Computed values

r2SCAN gives SrIn [I4/mmm] an interband part of Im ε(ω) at a photon energy of 3 eV of 7.2 and an interband part of Im ε(ω) at a photon energy of 5 eV of 4.7.